Simulation summary

We ran EAM (force field) on intermetallic W7Ta (space group P-4m2) and found that its lowest optical phonon frequency at Γ (imaginary shown as negative) is 102.8 cm⁻¹.
When NaNCO (space group R3m) (+1.5% isotropic strain within the (0001) plane) is calculated with DFT-PBEsol, the lowest optical phonon frequency at Γ (imaginary shown as negative) is 109.9 cm⁻¹.